Crystal; Symmetry; Functional; Result
Hg7P6Br4; P21/c; r2SCAN; "unit-cell volume 881.3 Å³; number of atoms in the cell 34"
Sn₆Ge₅Si; P3m1; GFN1-xTB (tight binding); "unit-cell volume 340.4 Å³; number of atoms in the cell 12"
BaO₂; Cmcm; sX-LDA; unit-cell volume (12 atoms) 229.9 Å³
Al₂Cu; P3̄m1; PBEsol; unit-cell volume (3 atoms) 43.31 Å³
Au2AgAl; Immm; SevenNet-0 (machine-learned potential); unit-cell volume (Z = 2) 137.9 Å³
Ba₂Mg₂AsPH₂; P31m; mBEEF; "unit-cell volume 534.4 Å³; number of formula units Z 3"
Ni₂₀Sn₃B₆; Fm3̄m; r2SCAN; "unit-cell volume 1184 Å³; number of formula units Z 4; volume per atom 10.21 Å³"
Hf₄VTa₅Si₆; P3; PBEsol; "unit-cell volume (16 atoms) 261.4 Å³; volume per atom 16.33 Å³"